Simulation summary

Formula  Space group  System  Method  O vacancy formation energy E_vac at the surface [eV]
chromium titanium oxide CrTi₂₃O₄₈  Cm  element: O  r2SCAN+U  3.32